First-principles data

crystal, space group, system, theory, average electron effective mass [m0]
RbTlTeSe4, "Cm, no. 8", -, r2SCAN+rVV10, 0.35
C14H14BrNO5, P21, -, r2SCAN+rVV10, 19.00
rubidium lithium manganese bromide Rb2LiMnBr5, "Cmc2_1, no. 36", -, r2SCAN+U+rVV10, 0.73
Na3Ba3P2Bi, P-62m, at 3 GPa, GLLB-SC, 0.33